{"compound": "CoPt2", "space_group": "I4/mmm", "method": "MEAM (force field)", "unit-cell volume [Å³]": 84.18, "number of formula units Z": 2}
{"compound": "RbPuNbO6", "space_group": "C2", "method": "r²SCAN", "cell volume (18 atoms) [Å³]": 338.9}